Computed values

| Formula | Functional | Remark | Result |
|---|---|---|---|
| amorphous Zn0.71Sn0.29Ox | r2SCAN+rVV10 | a learned potential made the glass | constant-volume specific heat (harmonic approximation, 500 K) 0.512 J/g·K; constant-volume specific heat (harmonic approximation, 600 K) 0.526 J/g·K |
| marrite (AgPbAsS3) | HSE06 | - | theoretical smallest valence-to-conduction band separation at the same k-point 2.09 eV; theoretical fundamental gap including spin–orbit effects 1.84 eV; theoretical lowest direct bandgap including spin-orbit interaction 1.86 eV |